Calculated properties

euclase (BeAlSiO₄(OH)) by r2SCAN -> modulus of rigidity 101 GPa, Young's modulus (Y) 249 GPa, Poisson's ratio ν 0.24, ρ 3.09 g/cm^3, incompressibility K 156 GPa, elastic anisotropy (universal index) 0.18 [measured: density 3.1 g/cm³ (euclase, monoclinic), bulk modulus 159 GPa (euclase, single crystal, isothermal, pressure derivative assumed 4, static compression)]
MnB2O4 in P21/c by r²SCAN+U -> modulus of rigidity 102 GPa, Young's modulus (Y) 257 GPa, Poisson's ratio ν 0.26, ρ 4.00 g/cm^3, incompressibility K 169 GPa, elastic anisotropy (universal index) 0.33
TaNb₂Au₂ in I4/mmm by r2SCAN -> modulus of rigidity 66.2 GPa, Young's modulus (Y) 178 GPa, Poisson's ratio ν 0.35, ρ 14.3 g/cm^3, incompressibility K 194 GPa, elastic anisotropy (universal index) 0.53
Zr₄CuAl in I422 by r2SCAN -> modulus of rigidity 30.6 GPa, Young's modulus (Y) 84.0 GPa, Poisson's ratio ν 0.37, ρ 6.32 g/cm^3, incompressibility K 109 GPa, elastic anisotropy (universal index) 2.2